First-principles data

With PET-OMat-S (machine-learned potential), we obtain for GaAl4As5 (R3m) a unit cell volume (hexagonal axes) of 708.0 Å³ and a number of atoms in the cell of 30.